Compound; Space group; Method; Result
Rb3I2Br; Immm; r²SCAN+rVV10; "effective mass of holes in the a direction 1.5 m_e; mh* along b 3.0 m_e; hole eff. mass (c direction) 4.5 m_e"
Sr4Ta2O9; P21/c; r2SCAN; "effective mass of holes at 4° to the a-axis 5.0 m_e; mh* along b 6.0 m_e; hole effective mass at 4° from the c* axis 9.4 m_e"